Calculations on ScSe5 in Cmcm with r2SCAN+D4 yield a modulus of rigidity of 8 GPa and an E-modulus of 22 GPa.

With r²SCAN, we obtain for CoInLa₄Sb in #63 a modulus of rigidity of 25.7 GPa, an E-modulus of 66.2 GPa, a lateral contraction ratio ν of 0.29, a theoretical density of 6.38 g/cm3, a K of 51.8 GPa and a universal anisotropy of 0.36.

With r²SCAN, we obtain for AlNiRuTi in #216 a modulus of rigidity of 89.2 GPa, an E-modulus of 232 GPa, a lateral contraction ratio ν of 0.30, a theoretical density of 7.34 g/cm3, a K of 197 GPa and a universal anisotropy of 0.59.

Calculations on NbNi₂Si₂ in #139 with r²SCAN yield a modulus of rigidity of 91.8 GPa, an E-modulus of 240 GPa, a lateral contraction ratio ν of 0.31, a theoretical density of 6.94 g/cm3, a K of 208 GPa and a universal anisotropy of 0.27.

Calculations on CuGaMnPt in #216 with r²SCAN yield a modulus of rigidity of 25.8 GPa, an E-modulus of 73.4 GPa, a lateral contraction ratio ν of 0.42, a theoretical density of 11.4 g/cm3, a K of 156 GPa and a universal anisotropy of 72.

Calculations on delafossite LaCuO2 in R-3m with r²SCAN yield a modulus of rigidity of 27.3 GPa, an E-modulus of 75.5 GPa, a lateral contraction ratio ν of 0.38, a theoretical density of 5.38 g/cm3, a K of 107 GPa and a universal anisotropy of 3.3. Experiment gives LaCuO2 (R-3m) a bulk modulus of 154 GPa (delafossite, rhombohedral, powder, high-pressure XRD).

Calculations on C₂H₆N₆O₂ in #9 with r2SCAN+rVV10 yield a modulus of rigidity of 9.2 GPa, an E-modulus of 24.5 GPa, a lateral contraction ratio ν of 0.33, a theoretical density of 1.75 g/cm3, a K of 19.9 GPa and a universal anisotropy of 5.8.

With r²SCAN, we obtain for PSe₂SiZr₂ in #115 a modulus of rigidity of 35 GPa and an E-modulus of 84 GPa.